According to HSE06, a F-on-Se substitution in CdI2-type SnSe2 (remark: further charges may be stable) has a transition level above valence band (+1/0) of 1.28 eV and a transition level below conduction band (+1/0) of 0.02 eV.
According to r2SCAN+rVV10, α-ZrI2 has a bulk over shear modulus of 1.69, a longitudinal sound speed of 2.85 km/s, a transverse sound speed of 1.64 km/s, a mean sound speed of 1.82 km/s, a Debye temperature of 170 K and a minimum lattice thermal conductivity of 0.34 W/(m K).